Simulation summary

1. La$_{2}$TiRh$_{4}$Si$_{3}$ (P$\bar{4}$m2): DFT (r2SCAN) incompressibility 146 GPa
2. BaV2As2 (I4/mmm): DFT (r2SCAN) incompressibility 62 GPa
3. Mn2CrO4 (C2/c): r²SCAN+U incompressibility 171 GPa
4. ZnGaAlSe4 (I-4): DFT (r2SCAN) incompressibility 46 GPa